First-principles data

* Ba2CuScO4 (P4/mmm, no. 123): r²SCAN conduction-band effective mass 1.70 m_e
* RbNaLi2Te2 (P4mm): GGA-PBEsol conduction-band effective mass 0.24 m_e
* hexagonal elpasolite Cs2NaAlF6: r²SCAN conduction-band effective mass 0.48 m_e
* RbHfH2Cl8 (P-1, no. 2): r²SCAN+rVV10 conduction-band effective mass 15.00 m_e
* ZnPtO3 (Cmmm, no. 65): r²SCAN-L conduction-band effective mass 0.61 m_e
* Cs2NaFe(CN)6 (dicesium sodium ferricyanide) (P21/c, no. 14): r²SCAN conduction-band effective mass 34.00 m_e
* Li2HgPbTe4 (I-42m, no. 121): HSE (remark: doubtful) conduction-band effective mass 0.10 m_e
* Ca2CrNbO6 (I4/m, no. 87): r²SCAN+U conduction-band effective mass 0.71 m_e